DFT results

crystal; space group; system; functional; remark; result
LaPtInO6; P312; on the lattice of LaPtAlO6; r2SCAN; -; "avg. NN distance rNN 1.984 Å; average nearest-neighbor distance at the 6-coordinate In site 2.087 Å"
ScIrAg6; Fm-3m; on the lattice of ScIrRh6; r2SCAN; -; "avg. NN distance rNN 2.717 Å; average nearest-neighbor distance at the 12-coordinate Ag site 2.717 Å"
La5As4Bi; I4/mmm, No. 139; -3% [110] uniaxial strain, lateral dimensions fixed; r2SCAN; -; "avg. NN distance rNN 3.050 Å; min. Bi–1NN distance 3.056 Å; longest Bi bond length in the first coordination shell 3.285 Å"
Bi3Te2Se2; C2/m, No. 12; (110) facet, slab thickness = 12.5 Å; r2SCAN; -; "avg. NN distance rNN 2.875 Å; slab thickness between the outermost nuclei 11.10 Å; shortest interatomic distance 2.736 Å"
Pb6SiO8; F-43m, No. 216; constrained to the Sn6SiO8 lattice; HSE06; -; "avg. NN distance rNN 1.985 Å; average nearest-neighbor distance at the 2-coordinate Pb site 2.160 Å"
Mg2RuIn; P63/mmc; (0001) surface, 12.5 Å film; r2SCAN; -; "avg. NN distance rNN 2.716 Å; slab thickness between the outermost nuclei 11.13 Å; shortest interatomic distance 2.668 Å"
HgK2Te2; C2/m, No. 12; (110) facet, slab thickness = 14.6 Å; PBEsol; -; "avg. NN distance rNN 2.942 Å; slab thickness between the outermost nuclei 12.71 Å; shortest interatomic distance 2.611 Å"
GaB2NSb2; P3m1, No. 156; constrained to the GaB2NAs2 lattice; r2SCAN; -; "avg. NN distance rNN 1.877 Å; mean radius of the first coordination shell around the antimony site 2.095 Å"
RaMnSbF; P4/nmm; (101) surface, 8.2 Å film; PBEsol; not the ground state; "avg. NN distance rNN 2.598 Å; slab thickness between the outermost nuclei 7.052 Å; shortest interatomic distance 2.540 Å"
In2Ni3Te2; C2/m, No. 12; +1.5% biaxial strain in (100), no Poisson relaxation; r2SCAN; -; "avg. NN distance rNN 2.562 Å; min. In–1NN distance 2.684 Å; longest In bond length in the first coordination shell 2.714 Å"
Zn2HgAsI3; Pm; +2.4% biaxial strain in the (010) plane, other dimensions held; HSE06; -; "avg. NN distance rNN 2.575 Å; min. Hg–1NN distance 2.511 Å; longest Hg bond length in the first coordination shell 2.511 Å"
ordered Al1.5In0.5S3; R3, No. 146; constrained to the Sc3InS6 lattice; r2SCAN; -; "avg. NN distance rNN 2.510 Å; average nearest-neighbor distance at the 6-coordinate Al site 2.559 Å"
ordered Sn0.5Si0.5P; I-42d, No. 122; constrained to the ZnSiP2 lattice; r2SCAN; -; "avg. NN distance rNN 2.228 Å; average nearest-neighbor distance at the 4-coordinate Sn site 2.508 Å"
Co3Fe3Mn; Fmm2, No. 42; +2.4% [010] uniaxial strain, lateral dimensions fixed; r2SCAN; -; "avg. NN distance rNN 2.444 Å; min. Co–1NN distance 2.424 Å; longest Co bond length in the first coordination shell 2.522 Å"
IrTi2Ge2; P4/mnc, No. 128; (100) facet, slab thickness = 12.8 Å; r2SCAN; -; "avg. NN distance rNN 2.527 Å; slab thickness between the outermost nuclei 11.85 Å; shortest interatomic distance 2.454 Å"
TiNbGeSi3; C2, No. 5; constrained to the HfTiGeSi3 lattice; r2SCAN; -; "avg. NN distance rNN 2.596 Å; average nearest-neighbor distance at the 10-coordinate Nb site 2.774 Å"